Simulation summary

r²SCAN+rVV10 with HSE06 band edges run on 2D heterostructure MoxW1−xTe2 (x = 0.75)/ZrNCl finished: CBM of Mo0.75W0.25Te2 relative to ZrNCl = 0.915 eV
r²SCAN+rVV10 with HSE06 band edges run on WSi2N4 on SiH finished: CBM of WSi2N4 relative to SiH = -0.295 eV
r²SCAN+rVV10 with HSE06 band edges run on 2D heterostructure ZrS3/Sb2Te2Se finished: CBM of ZrS3 relative to Sb2Te2Se = -0.116 eV
r²SCAN+rVV10 with HSE06 band edges run on 2D heterostructure Bi2Se3/phosphorene (remark: unreliable, as it has next to no gap) finished: CBM of Bi2Se3 relative to phosphorene = -1.53 eV
r²SCAN+rVV10 with HSE06 band edges run on 2D heterostructure MoS2/Sb2Te2Se finished: CBM of MoS2 relative to Sb2Te2Se = 0.338 eV
r²SCAN+rVV10 with HSE06 band edges run on 2D heterostructure PbO/SnS2 (remark: unreliable, as it has next to no gap) finished: CBM of PbO relative to SnS2 = 2.75 eV
r²SCAN+rVV10 with HSE06 band edges run on In2Se3-oct on PdS2 finished: CBM of In2Se3-oct relative to PdS2 = -1.328 eV
r²SCAN+rVV10 with HSE06 band edges run on MoSeS on WSe2 finished: CBM of MoSeS relative to WSe2 = -0.799 eV
r²SCAN+rVV10 with HSE06 band edges run on 2D heterostructure Mg(OH)2/Bi2Se3 (remark: unreliable, as it has next to no gap) finished: CBM of Mg(OH)2 relative to Bi2Se3 = 4.25 eV
r²SCAN+rVV10 with HSE06 band edges run on GaS on WSeTe finished: CBM of GaS relative to WSeTe = -0.351 eV
r²SCAN+rVV10 with HSE06 band edges run on 2D heterostructure MoS2/MoxW1−xSe2 (x = 0.5) finished: CBM of MoS2 relative to Mo0.5W0.5Se2 = -0.469 eV
r²SCAN+rVV10 with HSE06 band edges run on 2D heterostructure ZrS2/MoSe2 finished: CBM of ZrS2 relative to MoSe2 = -1.13 eV